Q: What does r²SCAN give for CuPt-ordered Ga0.5Al0.5As?
A: The electron-phonon coupling λ with 0.1 electrons per atom in r2SCAN is 0.50, the logarithmic mean energy of the phonons that couple with 0.1 electrons per atom in r2SCAN is 12.1 meV, the superconducting temperature by anisotropic theory with 0.1 electrons per atom in r2SCAN is 1.4 K and the superconducting temperature with 0.1 electrons per atom in r2SCAN is 1.4 K.